First-principles data

O$_{4}$Rb$_{2}$Zn$_{3}$ [C2/c, no. 15] was studied in the study of doping limits (r²SCAN, against HSE06's band edges), where its Fermi-level limit for hole doping, measured upward from the top of the valence band equals 0.31 eV and its n-type doping limit below the CBM equals -0.25 eV.